| compound | symmetry | system | functional | result |
|---|---|---|---|---|
| inverse trirutile V$_{2}$WO$_{6}$ | - | - | r2SCAN+U | second-order elastic constant C$_{11}$ 309 GPa; second-order elastic constant C$_{12}$ 210 GPa; second-order elastic constant C$_{13}$ 157 GPa; second-order elastic constant C$_{33}$ 373 GPa; second-order elastic constant C$_{44}$ 87.1 GPa; second-order elastic constant C$_{66}$ 229 GPa |
| CaMg$_{2}$Cu$_{3}$ | P6$_{3}$/mmc | - | DFT-r2SCAN | Cu 3d orbital occupancy per atom 9.9; normalized first moment of the occupied Cu 3d projected density of states about E$_{F}$ -2.99 eV |
| LiAgIn$_{2}$S$_{4}$ | I$\bar{4}$2m | - | r2SCAN+rVV10 | G 16.5 GPa; modulus of elasticity in tension 44.9 GPa |
| NpCoGe | P$\bar{1}$ | - | DFT-r2SCAN | shortest Co–Ge bond length 2.46 angstrom; shortest Np–Co bond length 2.88 angstrom |
| MnFe$_{2}$Se$_{4}$ | C2/m | - | DFT-r2SCAN | largest local spin moment inside an integration sphere 4.07 Bohr magnetons |
| SrZnIn$_{3}$ | Cmcm | - | DFT-r2SCAN | reflection dip wavelength λ$_{dip}$ 540 nm; reflectance at the dip 57 % |
| AgMgP$_{2}$O$_{7}$ | C2 | - | DFT-r2SCAN | second-order elastic constant C$_{44}$ 74.1 GPa; second-order elastic constant C$_{55}$ 66.5 GPa; second-order elastic constant C$_{66}$ 41.8 GPa; second-order elastic constant C$_{15}$ 8.9 GPa; second-order elastic constant C$_{25}$ 32.3 GPa; second-order elastic constant C$_{35}$ 32.9 GPa |
| AlAs | - | nitrogen on the arsenic site, in the growth that favours it most | r2SCAN with HSE06 band edges | midgap formation energy 2.15 eV |